Computed values

| Crystal | Symmetry | Case | Functional | Surface ionization potential (IP) [eV] |
|---|---|---|---|---|
| CuC₄NH₃I | P1̄ | 2D sheet, 1L | r2SCAN+D3(BJ) | 4.38 |